| Crystal | Space group | Method | E_form [eV atom⁻¹] |
|---|---|---|---|
| CuIr₃ | R-3m | r²SCAN | 0.0 |
| AlPd₅ | P4/mmm | LAK | -0.4 |
| Mn₂WReTa₄ | Pmm2 | MACE-MPA-0 (machine-learned potential) | -0.3 |
| Cs₃SiTe₃ | C2/m | r²SCAN | -1.0 |